First-principles data

formula	symmetry	case	method	minimum waveguide pitch (two guides, λ = 2000 nm) [nm]
Ga2GeSe	I-42d	gap: own, wavelength: 2000, height: 310	MPB, on r²SCAN with the gap of HSE06	1326